According to r2SCAN meta-GGA, Mg₂InSbO₆ [R3, No. 146] has a volume of the conventional unit cell (hexagonal axes, 30 atoms) of 336.3 Å³. According to r²SCAN+D3(BJ), BNH₅Br [Cmc2₁, No. 36] has a unit-cell volume (32 atoms) of 338.5 Å³. At the DFT (PBEsol) level, InBi [R3̄m, No. 166] shows a cell volume V (hexagonal axes) of 170.5 Å³ and a number of formula units Z of 3. According to r2SCAN meta-GGA, Hf₂TiPd₂Ni₂Sb₄ [Pm, No. 6] has a cell volume V of 210.3 Å³, a number of formula units Z of 1 and a volume per atom of 19.12 Å³. According to r2SCAN meta-GGA, Ba2CuInS4 [C2] has a volume of the unit cell (Z = 2) of 416.3 Å³. At the PET-OMat-S (machine-learned potential) level, Rb₂ZrBr₆ [Fm3̄m, No. 225] shows a cell volume of 1334 Å³ and a number of atoms in the cell of 36. At the optPBE-vdW level, Ga₈P₄As₃Sb [P3m1, No. 156] shows a unit cell volume of 372.4 Å³ and a number of atoms in the cell of 16. According to r2SCAN meta-GGA, K2PdS2 [Cmc21] has a cell volume of 498.1 Å³, a number of atoms in the cell of 20 and a volume per atom of 24.91 Å³. According to r2SCAN meta-GGA, RuNbO₄ [P4̄2₁m, No. 113] has a unit cell volume (Z = 2) of 132.8 Å³ and a volume per atom of 11.07 Å³. According to r²SCAN+SOC, MoCu [P63/mmc] has a unit cell volume of 60.23 Å³ and a number of formula units Z of 2. At the DFT-LDA level, CdSnI4 [C2/m] shows a unit cell volume of 435.4 Å³ and a number of atoms in the cell of 12. At the r²SCAN+rVV10 level, Bi3SbS6 [P21/m] shows a unit-cell volume of 501.0 Å³, a number of formula units Z of 2 and a volume per atom of 25.05 Å³. According to DFT-LDA, Hf₃Pt₂SSe₉ [P3m1, No. 156] has a conventional cell volume of 326.8 Å³ and a number of atoms in the cell of 15. At the DFT-LDA level, CoPt₂NiSi₄ [Pm, No. 6] shows a unit cell volume of 103.9 Å³ and a number of atoms in the cell of 8. According to r2SCAN meta-GGA, CoNi₂Pd₃ [Pmmn, No. 59] has a unit cell volume of 158.0 Å³, a number of atoms in the cell of 12 and a volume per atom of 13.17 Å³. According to DFT-LDA, LaO [Fm3̄m, No. 225] has a cell volume of 129.6 Å³ and a number of atoms in the cell of 8. According to HSE06 hybrid DFT, Ag₃TaTe₄ [P4̄3m, No. 215] has a volume of the unit cell (Z = 1) of 276.4 Å³. At the SevenNet-0 (machine-learned potential) level, BaSrZrTiO₆ [Pmm2, No. 25] shows a volume of the conventional unit cell of 139.0 Å³ and a number of atoms in the cell of 10. According to PET-OMat-S (machine-learned potential), Ir12CoNi2 [I4/m] has a unit cell volume (30 atoms) of 415.2 Å³ and a volume per atom of 13.84 Å³. According to DFT (PBE), orthorhombic tridymite (SiO₂) [C222₁, No. 20] has a unit cell volume of 376.7 Å³ and a number of formula units Z of 8. At the r²SCAN+D3(BJ) level, TaF₄ [I4/mmm, No. 139] shows a cell volume of 130.3 Å³, a number of atoms in the cell of 10 and a volume per atom of 13.03 Å³. According to PET-OMAD-S (machine-learned potential), SiC₃ [Cm, No. 8] has a unit cell volume of 134.1 Å³ and a number of formula units Z of 4. At the r2SCAN meta-GGA level, Nb₅CrMn₄ [P4/mmm, No. 123] shows a conventional cell volume (Z = 1) of 143.5 Å³. At the DFT (PBEsol) level, Zr₈Pt₂InGa₅ [I4/mmm, No. 139] shows a cell volume of 587.9 Å³ and a number of formula units Z of 2.